Computed values

Se (elemental selenium) (space group R-3m); rVV10; unit-cell volume (hexagonal axes): 162.3 Å³; number of atoms in the cell: 6
BaCa$_2$Zn (space group P4/mmm); HISS+SOC; volume of the conventional unit cell (4 atoms): 157.7 Å³
HfTlAlAs2 (space group P-4m2); PBE; cell volume V: 139.8 Å³; number of formula units Z: 1
NbTi3Si4 (space group Pmm2); PET-OMat-S (machine-learned potential); unit cell volume: 122.3 Å³; number of formula units Z: 1; volume per atom: 15.29 Å³
Sc2RhCuIn4 (space group Amm2); r2SCAN; unit-cell volume: 318.1 Å³; number of atoms in the cell: 16; volume per atom: 19.88 Å³
AcAlF6 (space group R-3); r2SCAN+rVV10; conventional cell volume (hexagonal axes): 285.4 Å³; number of formula units Z: 3; volume per atom: 11.89 Å³
NiAs-type scandium monotelluride (space group P6$_3$/mmc); r2SCAN; conventional cell volume: 102.8 Å³; number of formula units Z: 2
Ti$_3$W$_5$ (space group Pm); r2SCAN; conventional cell volume: 129.5 Å³; number of atoms in the cell: 8
Mg$_2$Nb$_3$W$_5$ (space group Cmcm); r2SCAN; conventional cell volume: 2861 Å³; number of formula units Z: 16; volume per atom: 17.88 Å³
SiCl$_4$ (tetrachlorosilane) (space group I-43m); rVV10; unit cell volume (Z = 2): 316.9 Å³
VCrB2 (space group P21/m); r2SCAN; unit cell volume (8 atoms): 68.64 Å³; volume per atom: 8.580 Å³
MnNaO$_6$Si$_2$ (space group C2/c); r2SCAN; volume of the unit cell: 424.4 Å³; number of atoms in the cell: 40
A15 V3Au (space group Pm-3n); PBEsol; unit cell volume: 111.1 Å³; number of formula units Z: 2
B$_2$CoMn (space group Pmc2$_1$); PBEsol; unit cell volume: 62.50 Å³; number of formula units Z: 2
HfAg2 (space group P4/nmm); TM; unit-cell volume: 110.7 Å³; number of formula units Z: 2
Cr$_2$O$_9$Sc$_4$ (space group P-3c1); r2SCAN; cell volume: 330.3 Å³; number of atoms in the cell: 30; volume per atom: 11.01 Å³
OTi$_2$Zr (space group Cmmm); PET-OMAD-S (machine-learned potential); conventional cell volume (Z = 2): 115.0 Å³
tetragonal NaNbO3 (space group P4/mbm); r2SCAN; conventional cell volume (10 atoms): 118.9 Å³
CsLiNpSe3 (space group Cmcm); r2SCAN+rVV10; cell volume V (Z = 4): 710.9 Å³
Ag$_2$CaS$_4$Sn (space group I-42m); PBEsol; unit cell volume (16 atoms): 395.9 Å³
Ba$_4$BiCl$_5$ (space group Immm); MACE-MPA-0 (machine-learned potential); unit-cell volume (20 atoms): 790.4 Å³
CaP (calcium monophosphide) (space group P-62m); r2SCAN; unit cell volume (Z = 6): 290.1 Å³
Al$_2$Bi$_2$Cl$_8$Cu$_2$S$_3$ (space group P6$_3$/m); PBE+D3(BJ); unit cell volume (Z = 2): 851.1 Å³; volume per atom: 25.03 Å³
ordered IrSbTe$_{0.25}$Se$_{0.75}$ (space group R3); HSE06; cell volume (hexagonal axes): 732.5 Å³; number of atoms in the cell: 36